CsGd(NH2)4 (space group Cc) by DFT (r2SCAN) → Gd quadrupolar coupling constant CQ (absolute value) 136 MHz, highest-frequency Gd NQR line 76.9 MHz
Ag2IrF7 (space group C2/c) by r2SCAN + SOC → spin splitting of the valence band 0.00 meV, spin-splitting parameter α of the valence band 0.00 eV Å, SOC-induced conduction-band spin splitting 0.00 meV, spin-splitting coefficient αCB 0.00 eV Å